Calculated properties

Task: estimate the r²SCAN+rVV10 result for Zr5Te6 in P-3m1.
Answer: electronic DOS at the Fermi energy 0.48 per eV per atom

Task: estimate the r²SCAN+U result for lanthanum manganese oxide in P63/mmc.
Answer: electronic DOS at the Fermi energy 0.017 per eV per atom

Q: What does r2SCAN give for ScHfPTe in R3m?
A: The electronic DOS at the Fermi energy is 0.13 per eV per atom.

Task: estimate the r2SCAN result for Nb3Mn2Ru in P4/mmm.
Answer: electronic DOS at the Fermi energy 0.47 per eV per atom

Task: estimate the r2SCAN result for In4Sn3 in R-3m.
Answer: electronic DOS at the Fermi energy 0.51 per eV per atom

Task: estimate the r²SCAN+rVV10 result for Ti2TaTe6 in C2/m.
Answer: electronic DOS at the Fermi energy 0.49 per eV per atom

Q: What does r2SCAN give for Ca3Au2Ge3 in Cmcm?
A: The electronic DOS at the Fermi energy is 0.34 per eV per atom.

Q: What does r²SCAN+rVV10 give for La8GaSb5 in I-4?
A: The electronic DOS at the Fermi energy is 1.06 per eV per atom.

Task: estimate the r2SCAN result for FeAu2 in C2/m.
Answer: electronic DOS at the Fermi energy 0.47 per eV per atom

Q: What does r²SCAN+rVV10 give for AgCuZnGeTe4 in I-4?
A: The electronic DOS at the Fermi energy is 0.039 per eV per atom.

Task: estimate the r2SCAN result for Y4MgGa12 in Im-3m.
Answer: electronic DOS at the Fermi energy 0.43 per eV per atom

Q: What does r2SCAN give for Sr2Pt3Sn in R-3m?
A: The electronic DOS at the Fermi energy is 0.51 per eV per atom.